With r²SCAN, we obtain for Sn$_3$GeO$_5$ (space group P2$_1$) a formation energy relative to the convex hull of 90 meV per atom, an energy of cohesion of 4.56 eV/atom, a D$_{calc}$ of 5.69 g/cm3 and a spin-orbit-corrected formation energy per atom of -1.459 eV/atom. Calculations on the Co-Ir compound Co$_3$Ir$_2$ (space group R$\bar{3}$m) with r²SCAN yield a real part of the dielectric function at 633 nm of -16 and an ε$_2$ at 633 nm of 27. Calculations on BaCu2Ge (space group P63/mmc) with r²SCAN yield a formation energy per atom of -0.28 eV/atom. Calculations on the Sr-In-Sn compound Sr$_2$InSn$_2$ (space group C2/m) with r²SCAN yield a computed electronic band gap of 0.00 eV. Calculations on the Ca-Rh-Pt compound Ca$_4$RhPt (space group C2/c) with r²SCAN yield a small-sphere absorption in water over the 400–700 nm range of 30 μm²/μm³ and a small-sphere absorption in water over the 700–1350 nm range of 6.9 μm²/μm³. With r2SCAN+DMFT at 600 K with a fixed double counting, we obtain for Sc$_2$Co$_2$Ru$_2$SnSb (space group P4mm) (double counting: fixed, bands: r2scan, kelvin: 600) a DMFT magnetic-ion character of the band-edge states (lesser of the two edge values, 0 if there is no gap or a broad band defines it) of 0.00 %. With r²SCAN, we obtain for niobium antimonide (NbSb) (space group Cmcm) a free-carrier plasma frequency of 2.55 eV, an rms band velocity at the Fermi level of 3.42 ×10⁵ m/s, a λ × ρ$_0$ of 27.7 ×10⁻¹⁶ Ω m², a ħω_p,min of 2.51 eV, a largest principal value of ω$_p$ of 2.58 eV and a resistivity × MFP along the best axis of 25.2 ×10⁻¹⁶ Ω m². With the study of a defect (r2SCAN+rVV10, against HSE06's band edges), we obtain for Sr on Ga's site in Ga7Te10 (space group R32) a mid-gap defect formation energy in the most favourable chemical-potential limit of 0.93 eV.